First-principles data

* CdLiI₃ (space group C2/m): r2SCAN+rVV10 nearest neighbours (Cd–I) 2.78 Å, nearest neighbours (Li–I) 2.85 Å